{"compound": "triclinic MnCrO3", "space_group": "P-1", "method": "hybrid DFT (HSE06)", "high-frequency dielectric constant ε∞": 5.58, "refractive index (RI)": 2.36, "birefringence": 0.273, "normal-incidence reflectance below the band gap": 0.164, "electronic polarizability [Å³ per formula unit]": 7.23}